Formula	Space group	System	Method	Remark	Result
ZnInAlS4	#82	-	DFT (r2SCAN)	-	volume per atom 22 Å^3/atom
Li2ZnW2O8	#2	temperature: 300 K	DFT (r2SCAN)	-	κL,a 3.5 W/m·K; lattice thermal conductivity along the b axis 2.9 W/m·K; κph ∥ c 3.0 W/m·K
AsSF	#11	O_F center, in the growth regime where the defect forms most readily	r2SCAN+rVV10 with HSE06 band edges	further charges may be stable	ΔEf(q = 0) with the Fermi energy at the VBM 1.02 eV; ΔEf(q = -1) with the Fermi energy at the VBM 2.28 eV
ErMo6S8	R-3	-	DFT (r2SCAN)	-	mean imaginary part of the interband dielectric function from 800 to 2500 nm 2.9
WMo2VC4	#25	-	hybrid DFT (HSE06)	doubtful: it includes the strain energy of another functional's geometry	formation enthalpy -0.2 eV per atom
CaAl2Si6O16	#1	-	DFT (r2SCAN)	-	ΔE_hull 43 meV atom⁻¹; cohesive energy 6.40 eV per atom; D_calc 2.45 g/cm3
K2NbRuO6	#225	-	DFT-PBEsol	-	Poisson's ratio (Voigt–Reuss–Hill average) 0.246; isotropic aggregate VP 8.287 km s⁻¹; transverse elastic wave velocity in the polycrystal 4.812 km s⁻¹; Debye temperature ΘD from the average sound velocity 694.0 K
MgAsS3	C2/m	-	r2SCAN+rVV10	-	isochoric specific heat capacity (298 K) 0.565 J/g·K
B-Nb2O5	#15	Cr_Nb center	hybrid DFT (HSE06)	further charges may be stable	zero-phonon line for electron capture in charge state -1 2.12 eV; structural relaxation energy after a defect of charge -1 captures an electron 1.35 eV; mean phonon energy Eph for capture of an electron by the -1 charge state 78 meV; lower bound on the electron–phonon coupling strength (Huang–Rhys S) for electron capture at defect charge -1 17.3; classical nonradiative multiphonon (NMP) barrier for electron capture in charge state -1 0.11 eV
Cu2In2TeS3	#5	-	the study of doping limits (r2SCAN, against HSE06's band edges)	-	n-type doping limit below the conduction band minimum -0.15 eV; p-type pinning level E_pin − E_VBM -0.12 eV
CaMn2Sb2	#164	-	r2SCAN+rVV10	-	basal-plane hole effective mass 0.31 m₀; c-axis hole effective mass 1.2 m₀
Y2ScGa6	P6/mmm	-	PET-OMAD-S (machine-learned potential)	-	G_VRH 45.46 GPa; VRH-averaged elastic modulus E 113.5 GPa; second-order elastic constant C11 170.7 GPa; second-order elastic constant C12 52.47 GPa; second-order elastic constant C13 53.95 GPa; second-order elastic constant C33 73.53 GPa